Sr16WSi7O32 (space group No. 1); r2SCAN0; D_calc 4.83 g/cm3
awaruite (Ni3Fe), Mo substituting for Fe, 25% Mo; PBEsol+DMFT; largest lasting magnetic moment of any d shell in the paramagnetic regime 2.599 Bohr magnetons; max. instantaneous d moment 2.787 Bohr magnetons
DySI (space group Pmmn); r2SCAN+rVV10 and r2SCAN; αe 2.12; electron polaron binding energy Ep 58 meV; electron polaron effective mass 1.1 m0; mean energy of the longitudinal polar phonons 27 meV
Hf2InC MAX phase (space group P63/mmc); r2SCAN + SOC (remark: The undoped crystal's own electrons and holes change the coefficient by 10 μV/K or more up to 10²¹ per cm³ at 300 K, up to 10²¹ at 600 K and up to 10²¹ at 900 K, and the second set's often at heavier doping and lower temperature too. Those values hang on the overlap, and on giving electrons and holes the same relaxation time. r2SCAN can close a real gap); undoped Seebeck coefficient at 300 K in the density-of-states scattering model -3 μV/K